1. FrNa2NbO4 in I-42m: r²SCAN shifted to the HSE06 gap RI at 589 nm (polarization ⊥ c) 1.78, RI at 589 nm (along c) 1.80
2. Ca2La3Sb3O14 in R-3m: r²SCAN shifted to the HSE06 gap RI at 589 nm (polarization ⊥ c) 1.97, RI at 589 nm (along c) 1.95